Simulation summary

At the r²SCAN level, triclinic IrNi4Co5 in P1, #1 shows an energy above hull of 22 meV/atom, a cohesive energy of 4.94 eV/atom, a states at Fermi level of 0.74 per eV per atom, an unenhanced Sommerfeld coefficient of 17.6 mJ/(mol K²), a density of 10.81 g/cm³ and a formation energy with spin-orbit coupling of -0.001 eV/atom.
At the r²SCAN level, Ni2In with Cu substituted for 5 of the 16 Ni atoms and Pb for 2 of the 8 In atoms (remark: it fails the test of stability) shows a volume change on forming from the elements of -13.8 %, a heat of formation of 0.0265 eV/atom and an energy above competing phases of 0.13 eV/atom.
According to r²SCAN, tetragonal AlPd5Si in P4/mmm, #123 has an energy above hull of 22 meV/atom, a cohesive energy of 4.79 eV/atom, a states at Fermi level of 0.25 per eV per atom, an unenhanced Sommerfeld coefficient of 4.20 mJ/(mol K²) and a density of 9.40 g/cm³.
According to PBEsol+DMFT, tetragonal Al4Ti5Y in P4/mmm, #123 has an electronic heat capacity coefficient γ of 31.13 mJ/(mol K²).
At the r²SCAN level, orthorhombic Mg4La3Si4 in Immm, #71 shows an energy above hull of 41 meV/atom, a cohesive energy of 3.92 eV/atom, a states at Fermi level of 0.47 per eV per atom, an unenhanced Sommerfeld coefficient of 12.1 mJ/(mol K²) and a density of 4.01 g/cm³.
According to r²SCAN+rVV10, monoclinic BiTlRb2 in P21/m, #11 has an isochoric heat capacity (50 K) of 77.2 J/(mol K), an isochoric heat capacity (100 K) of 93.2 J/(mol K), an isochoric heat capacity (200 K) of 98.0 J/(mol K), an isochoric heat capacity (298 K) of 98.8 J/(mol K), an isochoric heat capacity (600 K) of 99.6 J/(mol K) and an isochoric heat capacity (1000 K) of 99.6 J/(mol K).
At the r²SCAN+rVV10, harmonic level, tetragonal BeHg3S4 in I-42m, #121 shows a ratio of the lowest phonon gap's upper edge to its lower (1 if there is no gap) by r2SCAN of 1.77, a zero-point energy by r2SCAN of 38.3 meV per atom and a vibrational entropy at 298 K by r2SCAN of 294.4 J/(mol K).
According to r²SCAN, hexagonal Sn3PtNi2La3 in P-62m, #189 has an energy above hull of 55 meV/atom, a cohesive energy of 4.84 eV/atom, a states at Fermi level of 0.26 per eV per atom, an unenhanced Sommerfeld coefficient of 5.40 mJ/(mol K²), a density of 8.78 g/cm³ and a formation energy with spin-orbit coupling of -0.774 eV/atom.
According to PET-MAD, harmonic, on a structure that the potential relaxed and DFT didn't, NaPdZn in P2/m has a ratio of the lowest phonon gap's upper edge to its lower (1 if there is no gap) by a learned potential of 1, a zero-point energy by a learned potential of 23.1 meV per atom and a vibrational entropy at 298 K by a learned potential of 121.5 J/(mol K).
At the PBEsol+DMFT level, tetragonal SnNbBa2O6 in P4/mmm, #123 shows an electronic heat capacity coefficient γ of 20.04 mJ/(mol K²).
At the r²SCAN level, rhombohedral Be3Ta in R-3m, #166 shows an isochoric heat capacity (50 K) of 7.6 J/(mol K), an isochoric heat capacity (100 K) of 21.6 J/(mol K), an isochoric heat capacity (200 K) of 50.0 J/(mol K), an isochoric heat capacity (298 K) of 69.6 J/(mol K), an isochoric heat capacity (600 K) of 90.4 J/(mol K) and an isochoric heat capacity (1000 K) of 96.4 J/(mol K).
At the r²SCAN+U level, triclinic V3RbCs2F12 in P-1, #2 shows an isochoric heat capacity (50 K) of 117 J/(mol K), an isochoric heat capacity (100 K) of 218 J/(mol K), an isochoric heat capacity (200 K) of 333 J/(mol K), an isochoric heat capacity (298 K) of 383 J/(mol K), an isochoric heat capacity (600 K) of 430 J/(mol K) and an isochoric heat capacity (1000 K) of 441 J/(mol K).
According to r²SCAN+U, double perovskite PtCoLa2O6 has an isochoric heat capacity (50 K) of 38 J/(mol K), an isochoric heat capacity (100 K) of 95 J/(mol K), an isochoric heat capacity (200 K) of 168 J/(mol K), an isochoric heat capacity (298 K) of 203 J/(mol K), an isochoric heat capacity (600 K) of 236 J/(mol K) and an isochoric heat capacity (1000 K) of 244 J/(mol K).
According to r²SCAN, AgZnPS4 in Pna21 has a vibrational entropy (50 K) of 29.4 J/(mol K), a vibrational entropy (100 K) of 75.6 J/(mol K), a vibrational entropy (200 K) of 153.3 J/(mol K), a vibrational entropy (298 K) of 210.7 J/(mol K), a vibrational entropy (600 K) of 324.1 J/(mol K) and a vibrational entropy (1000 K) of 410.9 J/(mol K).
At the r²SCAN level, litidionite (CuNaKSi4O10) shows an isochoric heat capacity (50 K) of 53 J/(mol K), an isochoric heat capacity (100 K) of 126 J/(mol K), an isochoric heat capacity (200 K) of 224 J/(mol K), an isochoric heat capacity (298 K) of 284 J/(mol K), an isochoric heat capacity (600 K) of 369 J/(mol K) and an isochoric heat capacity (1000 K) of 401 J/(mol K).
At the r²SCAN level, orthorhombic Ni2LaSr in Amm2, #38 shows an energy above hull of 115 meV/atom, a cohesive energy of 3.85 eV/atom, a states at Fermi level of 0.87 per eV per atom, an unenhanced Sommerfeld coefficient of 8.20 mJ/(mol K²) and a density of 5.68 g/cm³.
According to PBEsol+DMFT, monoclinic PtV3N(100) in C2/m, #12 (4.4 Å slab) has an electronic heat capacity coefficient γ of 15.155 mJ/(mol K²).
According to r²SCAN, AlFe2B2 MAB phase has an energy above hull of 0.0 meV/atom, a cohesive energy of 5.37 eV/atom, a states at Fermi level of 0.13 per eV per atom, an unenhanced Sommerfeld coefficient of 1.55 mJ/(mol K²) and a density of 5.88 g/cm³.
According to r²SCAN, orthorhombic Au2Pd3Ge in Cmmm, #65 has an energy above hull of 80 meV/atom, a cohesive energy of 4.07 eV/atom, a states at Fermi level of 0.34 per eV per atom, an unenhanced Sommerfeld coefficient of 4.86 mJ/(mol K²), a density of 13.76 g/cm³ and a formation energy with spin-orbit coupling of -0.233 eV/atom.
According to PBEsol+DMFT, orthorhombic Co2Nb in Immm, #71 has an electronic heat capacity coefficient γ of 22.686 mJ/(mol K²). When Co2Nb (MgCu2 type, Fd-3m) is measured, the Sommerfeld coefficient is 18.9 mJ/(mol K²).
According to r²SCAN, tetragonal In4Mg3 in I4/mmm, #139 has an energy above hull of 68 meV/atom, a cohesive energy of 2.16 eV/atom, a states at Fermi level of 0.40 per eV per atom, an unenhanced Sommerfeld coefficient of 6.65 mJ/(mol K²) and a density of 5.27 g/cm³.
According to PBEsol+DMFT, YTiGe in P4/nmm (on the lattice of YZrGe) has an electronic heat capacity coefficient γ of 8.205 mJ/(mol K²).
According to PBEsol+DMFT, VTaCSe2 in P3m1 (+1.5% biaxial strain in the (11-20) plane, other dimensions held) has an electronic heat capacity coefficient γ of 3.005 mJ/(mol K²).
At the r²SCAN level, orthorhombic IrLa3 in Pnma, #62 shows an energy above hull of 0.0 meV/atom, a cohesive energy of 5.26 eV/atom, a states at Fermi level of 0.98 per eV per atom, an unenhanced Sommerfeld coefficient of 9.24 mJ/(mol K²), a density of 7.94 g/cm³ and a formation energy with spin-orbit coupling of -0.523 eV/atom.
At the r²SCAN+rVV10 level, diyttrium carbide electride (Y2C) in R-3m, #166 shows an isochoric heat capacity (50 K) of 15.0 J/(mol K), an isochoric heat capacity (100 K) of 37.2 J/(mol K), an isochoric heat capacity (200 K) of 58.2 J/(mol K), an isochoric heat capacity (298 K) of 66.0 J/(mol K), an isochoric heat capacity (600 K) of 72.3 J/(mol K) and an isochoric heat capacity (1000 K) of 73.8 J/(mol K).
At the r²SCAN level, monoclinic Zn2Pt4Zr3 in C2/m, #12 shows an energy above hull of 88 meV/atom, a cohesive energy of 5.67 eV/atom, a states at Fermi level of 0.58 per eV per atom, an unenhanced Sommerfeld coefficient of 12.33 mJ/(mol K²), a density of 12.4 g/cm³ and a formation energy with spin-orbit coupling of -0.901 eV/atom.
At the PBEsol+DMFT level, rhombohedral GaCo3La2 in R-3m, #166 shows an electronic heat capacity coefficient γ of 10.746 mJ/(mol K²).
According to r²SCAN, orthorhombic Rh5MoNb4 in Pmmm, #47 has an energy above hull of 44 meV/atom, a cohesive energy of 6.26 eV/atom, a states at Fermi level of 0.81 per eV per atom, an unenhanced Sommerfeld coefficient of 19.0 mJ/(mol K²) and a density of 10.59 g/cm³.
At the r²SCAN+rVV10 level, Y5Sb2 in C2/c shows an energy above hull of 69 meV/atom, a cohesive energy of 4.68 eV/atom, a states at Fermi level of 0.51 per eV per atom, an unenhanced Sommerfeld coefficient of 8.47 mJ/(mol K²), a density of 5.50 g/cm³ and a formation energy with spin-orbit coupling of -0.782 eV/atom.
At the GGA-PBEsol level, cubic Mo2VNb in Fm-3m, #225 shows a lowest optical phonon at the zone centre (negative if imaginary) of 207.5 cm⁻¹, a mean linear thermal expansion coefficient at 300 K of 5.925 10⁻⁶/K, a mean Grüneisen parameter at 300 K of 1.635, a heat capacity at constant pressure at 300 K of 94.56 J/(mol K) and an entropy at 298.15 K of 111.32 J/(mol K).
At the r²SCAN level, tetragonal Bi2AlTi4 in I4/mcm, #140 shows an energy above hull of 0.0 meV/atom, a cohesive energy of 4.17 eV/atom, a states at Fermi level of 0.52 per eV per atom, an unenhanced Sommerfeld coefficient of 8.54 mJ/(mol K²), a density of 7.40 g/cm³ and a formation energy with spin-orbit coupling of -0.304 eV/atom.
At the r²SCAN level, cubic Rh2Sb in Fm-3m, #225 shows an energy above hull of 1 meV/atom, a cohesive energy of 4.85 eV/atom, a states at Fermi level of 0.40 per eV per atom, an unenhanced Sommerfeld coefficient of 2.82 mJ/(mol K²), a density of 10.1 g/cm³ and a formation energy with spin-orbit coupling of -0.366 eV/atom.